First-principles data

crystal	space group	functional	result	expt.
C19H14F2O5	P-1	r²SCAN+rVV10	energy above hull 286 meV/atom; cohesive energy 5.19 eV/atom; density 1.58 g/cm³	-
K2Sc2HfSe6	C2/m	r²SCAN+rVV10	energy above hull 0.0 meV/atom; cohesive energy 4.83 eV/atom; density 4.53 g/cm³; formation energy with spin-orbit coupling -1.810 eV/atom	-
orthorhombic Cs$_2$HfBi$_2$	Ibam	r²SCAN+rVV10	energy above hull 0.0 meV/atom; cohesive energy 3.13 eV/atom; density 6.00 g/cm³; formation energy with spin-orbit coupling -0.459 eV/atom	-
orthorhombic Li$_3$CuO$_2$F$_2$	Cmmm	r²SCAN	energy above hull 36 meV/atom; cohesive energy 4.20 eV/atom; density 3.73 g/cm³	-
trigonal RbTlTcCl$_6$	P$\bar{3}$1c	r²SCAN+rVV10	energy above hull 105 meV/atom; cohesive energy 3.36 eV/atom; density 3.69 g/cm³; formation energy with spin-orbit coupling -1.368 eV/atom	-
monoclinic Na$_2$PaNpO$_6$	P2$_1$/c	r²SCAN	energy above hull 49 meV/atom; cohesive energy 6.11 eV/atom; density 7.13 g/cm³; formation energy with spin-orbit coupling -3.138 eV/atom	-
tetragonal Na$_2$HgF$_4$	I4$_1$/amd	r²SCAN	energy above hull 7 meV/atom; cohesive energy 3.25 eV/atom; density 5.71 g/cm³; formation energy with spin-orbit coupling -2.363 eV/atom	-
triclinic C$_{19}$H$_{14}$O$_3$	P$\bar{1}$	r²SCAN+rVV10	energy above hull 196 meV/atom; cohesive energy 5.36 eV/atom; density 1.41 g/cm³	-
monoclinic Ba$_3$Zr$_2$VO$_9$	C2/m	r²SCAN+U	energy above hull 28 meV/atom; density 6.25 g/cm³	-
Cu(ClO4)2·8H2O	P21/c	r²SCAN+rVV10	energy above hull 46 meV/atom; cohesive energy 3.33 eV/atom; density 2.05 g/cm³	-
monoclinic AgMg$_2$WO$_6$	P2$_1$/c	r²SCAN	energy above hull 111 meV/atom; cohesive energy 5.24 eV/atom; density 6.41 g/cm³; formation energy with spin-orbit coupling -2.103 eV/atom	-
monoclinic K$_2$CdMnBr$_6$	P2$_1$/c	r²SCAN+U+rVV10	energy above hull 25 meV/atom; density 4.11 g/cm³	-
monoclinic BiTeSe	C2/m	r²SCAN+rVV10	energy above hull 52 meV/atom; cohesive energy 2.86 eV/atom; density 7.00 g/cm³; formation energy with spin-orbit coupling -0.195 eV/atom	-
triclinic thallium dichromate (Tl$_2$Cr$_2$O$_7$)	P$\bar{1}$	r²SCAN	energy above hull 0.0 meV/atom; cohesive energy 4.45 eV/atom; density 5.62 g/cm³; formation energy with spin-orbit coupling -1.594 eV/atom	density 5.5 g/cm³
monoclinic C$_{10}$H$_{10}$N$_2$S$_6$Zn	C2/c	r²SCAN+rVV10	energy above hull 187 meV/atom; cohesive energy 4.55 eV/atom; density 1.77 g/cm³	-
monoclinic Cd$_2$VO$_3$(PO$_4$)	Cm	r²SCAN	energy above hull 0.0 meV/atom; cohesive energy 4.89 eV/atom; density 4.77 g/cm³	-